DFT results

Y(CN2)F in P21/m, no. 11, holes
functional: HSE06 + SOC
thermoelectric power (TEP) at 600 K with doping of 1e+18 per cubic centimetre: 661 μV K⁻¹
thermoelectric power (TEP) at 600 K with doping of 1e+19 per cubic centimetre: 463 μV K⁻¹
thermoelectric power (TEP) at 600 K with doping of 1e+20 per cubic centimetre: 271 μV K⁻¹
thermoelectric power (TEP) at 600 K with doping of 1e+21 per cubic centimetre: 128 μV K⁻¹